| formula | space group | system | method | mean isomer shift against Ir metal [mm/s] |
|---|---|---|---|---|
| Ir₂Sr | P6₃/mmc, hexagonal | 193Ir Mössbauer resonance | r²SCAN | 1.14 |